First-principles data

According to r2SCAN with HSE06 band edges, interstitial H in SrSc2S4 (Pnma) (in the growth that favours it most) has a formation energy at the VBM for charge state +1 of 0.23 eV and a formation energy at the VBM for charge state -1 of 3.99 eV.